Computed values

## Mo₂O₁₃P₃ (space group P1̄)
r2SCAN+U results
shortest P–O bond length: 1.49 Å
shortest Mo–O bond length: 1.66 Å

## Al₄Ba₃Zn₂ (space group C2/m)
DFT (r2SCAN) results
shortest Zn–Al bond length: 2.57 Å
shortest Ba–Zn bond length: 3.47 Å
shortest Ba–Al bond length: 3.52 Å